DFT results

At the r²SCAN+rVV10 level, tetragonal Sn2AuSiAs3 (P4/mmm, No. 123) shows a unit-cell volume of 162.3 Å³ and a number of atoms in the cell of 7.